Computed values

## rhombohedral AlRhSr<sub>2</sub> [R3m]
MS-PBEl results
volume of the conventional unit cell (hexagonal axes, 12 atoms): 406.0 Å³
volume per atom: 33.84 Å³

## CuAl2-type NiTa<sub>2</sub>
r2SCAN meta-GGA results
volume of the conventional unit cell: 185.4 Å³
number of formula units Z: 4
volume per atom: 15.45 Å³